Simulation summary

1. Ca3Cu2O5 (space group Immm, No. 71): r²SCAN distance between the nearest copper and oxygen atoms 1.90 Å, distance between the nearest calcium and oxygen atoms 2.31 Å
2. SrY2S4 (space group I-42d, No. 122): r²SCAN distance between the nearest yttrium and sulfur atoms 2.74 Å, distance between the nearest strontium and sulfur atoms 2.90 Å
3. Ba2AgIn3Sn4 (space group P-4m2, No. 115): r²SCAN distance between the nearest indium and tin atoms 2.83 Å, distance between the nearest silver and tin atoms 2.94 Å, distance between the nearest barium and silver atoms 3.76 Å
4. Na5NpSe6 (space group C2/m, No. 12): r2SCAN+rVV10 distance between the nearest neptunium and selenium atoms 2.68 Å, distance between the nearest sodium and selenium atoms 2.90 Å
5. Mn3Rh2Se8 (space group C2/m, No. 12): r²SCAN distance between the nearest rhodium and selenium atoms 2.48 Å, distance between the nearest manganese and selenium atoms 2.49 Å
6. Sr2HCl2F (space group P-4m2, No. 115): r²SCAN distance between the nearest strontium and fluorine atoms 2.49 Å, distance between the nearest strontium and hydrogen atoms 2.49 Å, distance between the nearest strontium and chlorine atoms 3.10 Å
7. KCuNiF6 (space group Ima2, No. 46): r2SCAN+U distance between the nearest copper and fluorine atoms 1.87 Å, distance between the nearest nickel and fluorine atoms 1.96 Å, distance between the nearest potassium and fluorine atoms 2.68 Å
8. Ni3P (space group P42/n): r²SCAN distance between the nearest nickel and phosphorus atoms 2.20 Å
9. K5AgI4 (space group I4/mmm, No. 139): r2SCAN+rVV10 distance between the nearest potassium and silver atoms 3.46 Å, distance between the nearest potassium and iodine atoms 3.48 Å
10. C9H13N5O5 (space group P21, No. 4): r2SCAN+rVV10 distance between the nearest hydrogen and oxygen atoms 0.98 Å, distance between the nearest hydrogen and nitrogen atoms 1.01 Å, distance between the nearest carbon and hydrogen atoms 1.09 Å, distance between the nearest carbon and oxygen atoms 1.22 Å, distance between the nearest oxygen and nitrogen atoms 1.30 Å, distance between the nearest carbon and nitrogen atoms 1.32 Å
11. C4H8CdO6 (space group P21/c, No. 14): r2SCAN+rVV10 distance between the nearest hydrogen and oxygen atoms 0.97 Å, distance between the nearest hydrogen and carbon atoms 1.09 Å, distance between the nearest carbon and oxygen atoms 1.25 Å, distance between the nearest cadmium and oxygen atoms 2.27 Å
12. Ta2NiRu5B2 (space group P4/mbm, No. 127): r²SCAN distance between the nearest ruthenium and boron atoms 2.16 Å, distance between the nearest nickel and ruthenium atoms 2.54 Å, distance between the nearest tantalum and boron atoms 2.55 Å
13. K2USnTe4 (space group P2/m, No. 10): r2SCAN+rVV10 distance between the nearest uranium and tellurium atoms 3.03 Å, distance between the nearest tin and tellurium atoms 3.17 Å, distance between the nearest potassium and tellurium atoms 3.45 Å
14. MgPd3Ga (space group Cmcm, No. 63): r²SCAN distance between the nearest palladium and gallium atoms 2.57 Å, distance between the nearest magnesium and palladium atoms 2.60 Å
15. La4Pd3Ge (space group Pmm2): r²SCAN distance between the nearest palladium and germanium atoms 2.90 Å, first-neighbor distance r(Pd–Pd) 2.96 Å, distance between the nearest lanthanum and palladium atoms 3.10 Å
16. Cs2Li3GaO4 (space group Ibam, No. 72): r²SCAN distance between the nearest gallium and oxygen atoms 1.87 Å, distance between the nearest lithium and oxygen atoms 1.98 Å, distance between the nearest cesium and oxygen atoms 3.22 Å
17. Sr4TlSb3O (space group I4/mcm): r2SCAN+rVV10 distance between the nearest strontium and oxygen atoms 2.39 Å, first-neighbor distance r(Sb–Sb) 2.93 Å, distance between the nearest thallium and antimony atoms 3.32 Å, distance between the nearest strontium and antimony atoms 3.38 Å
18. TiNb2Mn3 (space group P4/mmm, No. 123): r²SCAN distance between the nearest niobium and manganese atoms 2.61 Å, distance between the nearest titanium and manganese atoms 2.61 Å
19. MnPt5Zn4 (space group P4/mmm, No. 123): r²SCAN distance between the nearest platinum and zinc atoms 2.66 Å, distance between the nearest manganese and platinum atoms 2.72 Å
20. Mg2AgZn3 (space group R-3m, No. 166): r²SCAN first-neighbor distance r(Zn–Zn) 2.58 Å, distance between the nearest silver and zinc atoms 2.63 Å, distance between the nearest magnesium and silver atoms 3.03 Å
21. zinc manganese oxide (space group I41/amd, No. 141): r2SCAN+U distance between the nearest manganese and oxygen atoms 1.93 Å, distance between the nearest zinc and oxygen atoms 1.97 Å
22. Y2NiRuGa4 (space group Amm2, No. 38): r²SCAN distance between the nearest nickel and gallium atoms 2.47 Å, distance between the nearest ruthenium and gallium atoms 2.56 Å, distance between the nearest yttrium and ruthenium atoms 2.84 Å, distance between the nearest yttrium and nickel atoms 2.85 Å
23. CrRhTaO6 (space group P42nm, No. 102): r2SCAN+U distance between the nearest chromium and oxygen atoms 1.94 Å, distance between the nearest tantalum and oxygen atoms 1.96 Å, distance between the nearest rhodium and oxygen atoms 1.98 Å
24. Mg6Pd2Zn (space group P-3m1): r²SCAN distance between the nearest magnesium and zinc atoms 2.64 Å, distance between the nearest magnesium and palladium atoms 2.72 Å